Computed values

crystal, symmetry, case, theory, remark, D(E) averaged from about 0.2 eV below to about 0.2 eV above EF [states/eV per atom], strain energy [meV per atom]
ScNiGa, P-62m, "+3% uniaxial strain along [1-100], other dimensions held", DFT (r2SCAN), doubtful, 0.716, 7.223